Computed values

Crystal; Symmetry; Theory; Remark; Result
ScMnRh2; No. 225; DFT (r2SCAN); -; net moment per formula unit 4.49 μB
Cu2O(SeO3); R3m; DFT (r2SCAN); -; net moment per formula unit 0.00 μB
indium sulfoiodide; No. 156; rev-vdW-DF2; -; magnetic moment 0.00 μB per formula unit
Rb2MnPo2S6; No. 193; r2SCAN+rVV10; -; total magnetic moment 5.00 μB per formula unit
HfMoSe4; No. 12; PBEsol+SOC; another spin order may be lower; net moment 0.62 μB/formula unit
scheelite SrWO4; I41/a; DFT (r2SCAN); -; net magnetic moment 0.00 μB per formula unit
Ta2WFe; No. 225; DFT (r2SCAN); -; magnetic moment 0.00 μB/formula unit
Ba4O3; No. 166; optB88-vdW; -; magnetic moment 0.00 μB/formula unit
YCu4Al8; No. 139; DFT (r2SCAN); -; magnetic moment per formula unit 0.00 μB
Magnéli phase V5O9; P-1; r2SCAN+U; -; total spin moment 7.0 μB per formula unit
Li5Ni8Al5O18; Cm; r2SCAN+U; -; total magnetic moment 0.00 μB per formula unit
ZrP; Fm-3m; r2SCAN+rVV10; -; total magnetic moment per formula unit 0.00 Bohr magnetons
CaPtTe; No. 216; DFT (r2SCAN); -; total magnetic moment per formula unit 0.00 Bohr magnetons
TcIn15Al16Sb31Te; No. 8; r2SCAN+rVV10; -; magnetic moment 5.00 μB per formula unit
tetragonal dimanganese boride; No. 140; RPBE; in its own antiferromagnetic order; total magnetic moment per formula unit 0.00 Bohr magnetons
Y4GeN3; No. 194; DFT (r2SCAN); -; total magnetic moment 0.00 μB/formula unit